First-principles data

orthorhombic ScGaAl2N4 [Cmmm] / PBEsol / lowest optical phonon at the zone centre (negative if imaginary) 177.2 cm⁻¹ / mean electronic relative permittivity 7.031 / long-wavelength refractive index (mean over directions) 2.652
Cu2SiSe4 [I-42m] / r2SCAN / elastic constant (C11) 45.3 GPa / elastic constant (C12) 32.4 GPa / elastic constant (C13) 43.2 GPa / elastic constant (C33) 71.2 GPa / elastic constant (C44) 21.5 GPa / elastic constant (C66) 16.5 GPa
rhombohedral Fe3Sb4O6F6 [R3m] / r2SCAN+U / distance to the next valence band of its spin 0.00 eV
rhombohedral Mg2Zn5Te7 [R3m] / r2SCAN / lowest optical phonon at the zone centre (negative if imaginary) 20.90 cm⁻¹ / mean lattice thermal conductivity at 300 K 9.554 W/(m K) / lattice thermal conductivity across the c axis at 300 K 10.47 W/(m K) / mean lattice thermal conductivity at 300 K with a single isotope of each element 9.888 W/(m K)
Rb5LiO2Te [P4/mmm], Te vacancy / r2SCAN+rVV10 with HSE06 band edges (remark: further charges may be stable) / unpaired electrons (charge +2) 0.00 / unpaired electrons (charge +1) 1 / unpaired electrons (charge 0) 0.00
CBrN [R3m] / HSE06+D3 / calculated band gap 6.69 eV
rhombohedral Sr2CoIr [R3m] / r2SCAN+rVV10 / elastic constant (C11) 106 GPa / elastic constant (C12) 42.4 GPa / elastic constant (C13) 6.4 GPa / elastic constant (C33) 47.4 GPa / elastic constant (C44) 4.2 GPa / elastic constant (C14) 1.8 GPa
rhombohedral Bi3Se4(0001) covered by TaN(11-20) (P-62m) / r2SCAN+rVV10 / shortest distance across 2.97 Å
tetragonal Mg4Hf [I4/mmm] / r2SCAN / absorption of a small sphere in water (400 to 700 nm) 9.4 μm²/μm³ / absorption of a small sphere in water (700 to 1350 nm) 2.9 μm²/μm³
Tl2CuI2Cl2 [I4/mmm] / HSE06 / calculated band gap 0.13 eV
SmRh3 [P63/mmc] / r2SCAN / colour CIELAB (L*) 85 / colour CIELAB (a*) 0.00 / colour CIELAB (b*) 6 / colour CIELAB (C*) 6
monoclinic RbKAgF6 [Cm] / r2SCAN / calculated least direct gap 0.68 eV
tetragonal TaVW4 [P4/mmm], neutral Vac(W) defect (next to 4 Ta, 1 V and 9 W), 24-atom cell / r2SCAN / mean outward shift of the defect site's first shell of neighbours -0.026 Å / largest shift of a host atom 0.051 Å
tetragonal Mg2Ir5GeB2 [P4/mbm], neutral V(Mg) defect, Mg-rich / r2SCAN / formation energy 2.55 eV
rhombohedral TlMo6Se8 [R-3] / r2SCAN / volume 22.2 Å³ per atom
Cd2Ru2O7 [Fd-3m] / r2SCAN / mean Bader charge (Cd) 1.37 e / mean Bader charge (Ru) 2.18 e / mean Bader charge (O) -1.01 e